Crystal & Symmetry & System & Functional & Work function [eV] \\
\hline
Y4ScRh5 & P4/mmm & (001) slab, terminated by half a plane of Y, with Rh, Y, Rh, Y, Rh and Y beneath & r²SCAN & 2.26 \\
Cu3Si2 & R-3m & (0001) slab, 9.8-Å-thick slab & r²SCAN & 5.07 \\
TiCoNiCu & - & thin (110)-oriented layer, around 8 angstroms thick, outermost copper swapped out for aluminum & HSE & 4.58 \\
LiBi & P4/mmm & (201) surface & r2SCAN+rVV10 & 3.55 \\
ReCoP & Pnma & (210) slab & r²SCAN & 4.66 \\
ScPd2Ga & Fm-3m & (111) surface, ending in half a plane of Pd over Sc & r²SCAN & 3.55 \\
Zr3O & Cmc21 & (010) surface & GGA-PBEsol & 3.45 \\
VNiSi & Pnma & (100) slab, 5.9-Å-thick slab & HSE & 4.10 \\